DFT results

PBEsol+D3(BJ) run on KCl3 [R-3m] finished: volume of the conventional unit cell (hexagonal axes) = 434.5 Å³, number of atoms in the cell = 12
MS2 run on Bi2O2Se [#139] finished: volume of the conventional unit cell (Z = 2) = 183.3 Å³, volume per atom = 18.33 Å³
MACE-MPA-0 (machine-learned potential) run on Rb2Pd3S4 [#70] finished: volume of the conventional unit cell (72 atoms) = 1885 Å³
r2SCAN+rVV10 run on Mo3ReS8 [#25] finished: volume of the conventional unit cell = 215.9 Å³, number of formula units Z = 1
LDA run on B2 CoAl [#221] finished: volume of the conventional unit cell (2 atoms) = 21.96 Å³
MACE-MPA-0 (machine-learned potential) run on HfAlSe [#129] finished: volume of the conventional unit cell = 116.6 Å³, number of formula units Z = 2
PET-OMat-S (machine-learned potential) run on MgAs2TiS6 [#146] finished: volume of the conventional unit cell (hexagonal axes, Z = 3) = 669.6 Å³
r²SCAN run on RbHf9N10 [#164] finished: volume of the conventional unit cell (20 atoms) = 248.2 Å³
LDA run on HfSiO4 [#141] finished: volume of the conventional unit cell = 250.5 Å³, number of formula units Z = 4, volume per atom = 10.44 Å³
r2SCAN+rVV10 run on RbLiMoO4 [#9] finished: volume of the conventional unit cell = 499.8 Å³, number of atoms in the cell = 28
r2SCAN+rVV10 run on Y2GeTe4 [P4/mmm] finished: volume of the conventional unit cell = 228.0 Å³, number of atoms in the cell = 7
GGA-PBE run on Zr5CuSn3 [#193] finished: volume of the conventional unit cell = 383.5 Å³, number of atoms in the cell = 18
r2SCANh run on LiCuO [#139] finished: volume of the conventional unit cell (Z = 8) = 269.0 Å³
r²SCAN run on TlInAl2Po4 [#124] finished: volume of the conventional unit cell (Z = 2) = 538.1 Å³
r²SCAN run on V4W5Mo2 [#12] finished: volume of the conventional unit cell (22 atoms) = 327.6 Å³
GGA-PBEsol run on K2MoOF5 [I4mm] finished: volume of the conventional unit cell = 300.3 Å³, number of formula units Z = 2
r²SCAN run on LiGaH4 [#88] finished: volume of the conventional unit cell = 234.7 Å³, number of atoms in the cell = 24, volume per atom = 9.780 Å³
GGA-PBE run on Ba2Au3Sb3O8 [R32] finished: volume of the conventional unit cell (hexagonal axes) = 799.5 Å³, number of atoms in the cell = 48
rev-vdW-DF2 run on MgNbSb [P4/nmm] finished: volume of the conventional unit cell (6 atoms) = 128.5 Å³, volume per atom = 21.41 Å³
r²SCAN run on KF [#194] finished: volume of the conventional unit cell (4 atoms) = 75.20 Å³
MACE-MPA-0 (machine-learned potential) run on Ti4Mo3Cu [#47] finished: volume of the conventional unit cell = 124.4 Å³, number of atoms in the cell = 8, volume per atom = 15.55 Å³
GGA-PBEsol run on Sc5BiTe4 [Immm] finished: volume of the conventional unit cell (20 atoms) = 495.5 Å³
GGA-PBE run on GaAlN2 [#216] finished: volume of the conventional unit cell = 717.0 Å³, number of formula units Z = 16
GFN1-xTB (tight binding) run on InAlP2 [P-4m2] finished: volume of the conventional unit cell = 95.01 Å³, number of formula units Z = 1
r²SCAN run on dugganite-type Pb3Zn3V2TeO14 finished: volume of the conventional unit cell (Z = 1) = 335.3 Å³
PET-OMat-S (machine-learned potential) run on L12 ScPd3 finished: volume of the conventional unit cell = 64.33 Å³, number of formula units Z = 1
r²SCAN run on Sm5ZrN6 [#194] finished: volume of the conventional unit cell (Z = 2) = 367.9 Å³, volume per atom = 15.33 Å³
r²SCAN run on In6PAs3Sb2 [#115] finished: volume of the conventional unit cell = 362.0 Å³, number of formula units Z = 1
r²SCAN run on LiSr2Be(B2O5)(BO3) [P21/c] finished: volume of the conventional unit cell (60 atoms) = 687.6 Å³, volume per atom = 11.46 Å³
LDA run on HfTaWMo [#6] finished: volume of the conventional unit cell = 66.98 Å³, number of formula units Z = 1
rigid-ion Morse (force field) run on Zn4SnSiO8 [#156] finished: volume of the conventional unit cell = 158.9 Å³, number of formula units Z = 1, volume per atom = 11.35 Å³
HSE run on YScCu2Te4 [#10] finished: volume of the conventional unit cell = 221.2 Å³, number of formula units Z = 1, volume per atom = 27.65 Å³